When monoclinic silver oxalate (C2/m, monoclinic) is calculated with r2SCAN+D4, the conventional cell volume is 189.3 Å³ and the number of atoms in the cell is 16.

We ran r2SCAN+rVV10 on orthorhombic RaGdAuSe$_{3}$ (Cmcm, orthorhombic) and found that its conventional cell volume is 662.2 Å³, its number of formula units Z is 4 and its volume per atom is 27.59 Å³.

When rhombohedral RbInSbH (R3m, rhombohedral) is calculated with hybrid DFT (HSE06), the conventional cell volume (hexagonal axes) is 371.0 Å³ and the number of atoms in the cell is 12.

We ran DFT-PBE on B2 cesium chloride and found that its conventional cell volume is 74.50 Å³ and its number of formula units Z is 1.

We ran r2SCAN+rVV10 on cubic LiBa$_{2}$NpO$_{6}$ (Fm$\bar{3}$m, cubic) and found that its conventional cell volume (Z = 4) is 576.4 Å³.

When monoclinic TlCu$_{3}$Se$_{2}$ (C2/m, monoclinic) is calculated with PET-OMat-S (machine-learned potential), the conventional cell volume is 479.5 Å³ and the number of atoms in the cell is 24.

When tetragonal V$_{5}$GeSi$_{2}$ (I4/mcm, tetragonal) is calculated with DFT-PBE, the conventional cell volume (Z = 4) is 432.0 Å³.

We ran DFT (r2SCAN) on tetragonal Ag$_{2}$CuAl (P4/mmm, tetragonal) and found that its conventional cell volume (Z = 1) is 60.52 Å³.

When hexagonal Y$_{3}$B$_{2}$ (P$\bar{6}$m2, hexagonal) is calculated with DFT (r2SCAN), the conventional cell volume is 100.2 Å³ and the number of atoms in the cell is 5.

When monoclinic NiCoF$_{6}$ (P2$_{1}$/c, monoclinic) is calculated with r2SCAN+U, the conventional cell volume (Z = 2) is 180.0 Å³.

We ran DFT (r2SCAN) on tetragonal AgAl (P4/nmm, tetragonal) and found that its conventional cell volume is 132.3 Å³ and its number of formula units Z is 4.

We ran DFT-PBEsol on tetragonal Ta$_{3}$Mo (P4/mmm, tetragonal) and found that its conventional cell volume (Z = 1) is 67.89 Å³.

When β-W-type Nb$_{3}$In is calculated with DFT (r2SCAN), the conventional cell volume (Z = 2) is 149.4 Å³ and the volume per atom is 18.68 Å³.

When AgZn5C3 (Pmc21) is calculated with DFT (r2SCAN), the conventional cell volume (72 atoms) is 954.7 Å³.

We ran SevenNet-l3i5 (machine-learned potential) on orthorhombic Rb$_{2}$CdGe (Cmcm, orthorhombic) and found that its conventional cell volume is 630.1 Å³, its number of atoms in the cell is 16 and its volume per atom is 39.38 Å³.

We ran TPSS on CsCl-type ScRu and found that its conventional cell volume is 32.52 Å³ and its number of atoms in the cell is 2.

When La3FeSn (P4mm) is calculated with DFT-PBEsol, the conventional cell volume is 137.6 Å³, the number of atoms in the cell is 5 and the volume per atom is 27.51 Å³.

We ran vdW-DF3-opt2 on orthorhombic Mg$_{2}$STe (Pmc2$_{1}$, orthorhombic) and found that its conventional cell volume is 221.7 Å³ and its number of atoms in the cell is 8.

When orthorhombic ZrPtZn (Cmcm, orthorhombic) is calculated with HSE03, the conventional cell volume is 209.5 Å³ and the number of atoms in the cell is 12.

When rhombohedral Sm$_{2}$Mg$_{3}$Tl (R$\bar{3}$m, rhombohedral) is calculated with DFT (r2SCAN), the conventional cell volume (hexagonal axes, Z = 3) is 465.7 Å³.

When rhombohedral Y$_{3}$C$_{2}$ (R$\bar{3}$m, rhombohedral) is calculated with SevenNet-l3i5 (machine-learned potential), the conventional cell volume (hexagonal axes, Z = 3) is 320.5 Å³.

When Ho2Au5F21 (P-1) is calculated with DFT (r2SCAN), the conventional cell volume (Z = 2) is 827.7 Å³.

We ran hybrid DFT (HSE06) on monoclinic Cs$_{3}$RbAu$_{2}$P$_{2}$ (Pm, monoclinic) and found that its conventional cell volume is 279.1 Å³, its number of formula units Z is 1 and its volume per atom is 34.89 Å³.

We ran DFT (r2SCAN) on trigonal CuAg$_{4}$Ga$_{7}$ (P$\bar{3}$m1, trigonal) and found that its conventional cell volume (12 atoms) is 198.4 Å³.

When monoclinic Nb$_{5}$CrN$_{6}$ (C2/m, monoclinic) is calculated with SevenNet-0 (machine-learned potential) (remark: not the ground state), the conventional cell volume (Z = 2) is 255.3 Å³ and the volume per atom is 10.64 Å³.

We ran r2SCAN+U on rhombohedral MgMn(BO$_{3}$)$_{2}$ (R$\bar{3}$, rhombohedral) and found that its conventional cell volume (hexagonal axes) is 261.6 Å³ and its number of atoms in the cell is 30.

When NaI (Pm-3m) is calculated with DFT-PBE, the conventional cell volume is 67.15 Å³, the number of formula units Z is 1 and the volume per atom is 33.58 Å³.

When Hf4Co (Cmcm) is calculated with DFT (r2SCAN), the conventional cell volume (Z = 4) is 399.0 Å³.

When GdFe3(BO3)4 (R32) is calculated with DFT-PBEsol, the conventional cell volume (hexagonal axes) is 597.0 Å³, the number of atoms in the cell is 60 and the volume per atom is 9.950 Å³.

When SrS2O6 (R3) is calculated with r2SCAN+D3(BJ), the conventional cell volume (hexagonal axes, Z = 3) is 501.4 Å³.

We ran r2SCAN+rVV10 on monoclinic C$_{2}$H$_{4}$N$_{8}$O$_{2}$Rb$_{2}$ (P2$_{1}$/c, monoclinic) and found that its conventional cell volume is 445.7 Å³, its number of formula units Z is 2 and its volume per atom is 12.38 Å³.

We ran DFT-PBEsol on hexagonal SrCuBi (P6$_{3}$/mmc, hexagonal) and found that its conventional cell volume (Z = 2) is 160.3 Å³.